Simulation summary

bulk 2H-WSe₂, Cu interstitial migration, charge state +1
functional: CCSD(T) embedded in RPA+
remark: this method missed its lab check
activation energy for migration in the (0 0 1) plane: 0.51 eV

C₈H₁₁ClCuN₂O₃S (P1̄, triclinic)
functional: hybrid DFT (HSE06)
calculated direct band gap: 3.83 eV

Y2SiI2 (R-3m)
functional: r²SCAN+rVV10 shifted to the HSE06 gap
calculated optical absorption onset relative to E_g: 0.45 eV
direct absorption edge (α = 10 μm⁻¹): 0.94 eV
ideal solar cell efficiency for a 0.5 μm thick absorber with direct absorption only: 9.6 %

Zr₃O₃N₂ (Cm, monoclinic), T = 300 K
functional: DFT (r2SCAN)
third- to second-order force ratio F_3/F_2 in percent at classical thermal displacements: 13
four-phonon percentage of the total scattering rate of heat-carrying phonons: 6
percent of lattice heat conduction due to interband phonon tunneling: 4